formula	symmetry	method	result
GaLu₂Te	R3̄m	DFT-PBEsol	unit cell volume (hexagonal axes, Z = 3) 296.6 Å³
BaGe₃O₄	P6̄2c	PET-OMat-S (machine-learned potential)	volume of the unit cell 283.8 Å³; number of atoms in the cell 16
EuBaCs₂I₆	R3	DFT-PBE	cell volume (hexagonal axes, Z = 3) 1664 Å³
Hf₄CN₃	Pmmm	AM05	cell volume 93.04 Å³; number of formula units Z 1
Li2CdSiS2Te2	Fmm2	r²SCAN+D3(BJ)	unit cell volume (32 atoms) 786.4 Å³
Ta4SeS	P4mm	r²SCAN+rVV10	unit cell volume (6 atoms) 107.2 Å³; volume per atom 17.87 Å³
CaCu5-type LaCu5	P6/mmm	DFT-r2SCAN	unit-cell volume (Z = 1) 93.12 Å³
NbBiO₄	Cmc2₁	DFT-PBEsol	volume of the conventional unit cell 328.5 Å³; number of formula units Z 4